First-principles data

With vdW-DF2, we obtain for AlB2-type TaB2 (space group P6/mmm) a cell volume of 28.77 Å³ and a number of formula units Z of 1. Calculations on SrCaTi2O6 (space group P4/mmm) with PBE+U yield a conventional cell volume of 121.8 Å³ and a number of formula units Z of 1. Calculations on Au3 La1 (space group #225) with r2SCAN meta-GGA yield a cell volume V (Z = 4) of 358.2 Å³. With PET-OMAD-S (machine-learned potential), we obtain for Li2 O7 P2 Pd1 (space group #74) a cell volume of 604.6 Å³, a number of atoms in the cell of 48 and a volume per atom of 12.60 Å³. Calculations on Ca5 In2 Sb6 (space group #55) with r2SCAN meta-GGA yield a unit cell volume (26 atoms) of 798.7 Å³. With r2SCAN meta-GGA, we obtain for β-calcium nitride a unit cell volume (hexagonal axes) of 542.7 Å³ and a number of formula units Z of 6. Calculations on YRhAs (space group I41md) with r2SCAN meta-GGA yield a unit cell volume (12 atoms) of 238.6 Å³. Calculations on Eu1 Li2 O7 Ta2 (space group #139) with r2SCAN meta-GGA yield a conventional cell volume of 283.2 Å³ and a number of formula units Z of 2. With DFT-LDA, we obtain for Pb1 Ti3 (space group #63) a cell volume of 277.3 Å³ and a number of formula units Z of 4. With rev-vdW-DF2, we obtain for Zr3S2Se4 (space group P3m1) a cell volume V (Z = 1) of 218.0 Å³. With r²SCAN+rVV10, we obtain for Al1 Cu1 Hg2 Se4 (space group #121) a volume of the conventional unit cell (16 atoms) of 398.7 Å³. Calculations on ordered Cd0.125Mg0.875 (space group #187) with DFT-LDA yield a volume of the conventional unit cell of 168.2 Å³ and a number of atoms in the cell of 8.